Task: estimate the LDA result for Sb-doped Ag (dilute limit, −0.5 GPa, 295 °C) (remark: positive pressure is hydrostatic tension).
Answer: solute relaxation volume Ω_rel 7.70 Å^3, attempt frequency Γ0 2.33 THz, solute diffusion activation energy 1.63 eV and common logarithm of the diffusion constant of the solute in cm²/sec -16.47